Calculated properties

berndtite (tin disulfide) [P$\bar{3}$m1, no. 164], +2.25% shear strain between [0001] and [11-20]; DFT (LDA) (remark: doubtful: it relaxed to a cell whose proportions differ from the given one's by over 8%); minimum optical phonon frequency ω$_{min}$ at the Γ point (imaginary modes negative): 204.2 cm-1
zinc blende gallium arsenide [F$\bar{4}$3m, no. 216], B substituting for Ga paired with S substituting for As; DFT-HSE06; total magnetic moment in charge state +1: 0 μ_B; total magnetic moment in charge state 0: 1 μ_B
monoclinic Te$_2$O$_5$(100) grown on rhombohedral Ba$_2$NF(01$\bar{1}$2); r2SCAN+rVV10; work of separation W$_{sep}$: 1.83 J/m²; minimum atom–atom distance between film and substrate: 1.37 Å
Ba$_2$MgH$_6$ [Fm$\bar{3}$m, no. 225], (111) slab, 13.8 Å film; DFT-r2SCAN; surface formation energy: 0.3 J/m²